Calculated properties

Crystal	Space group	Theory	Volume of the unit cell (16 atoms) [Å³]
Pb4SeTe2S	Cmmm	DFT (PBEsol)	485.0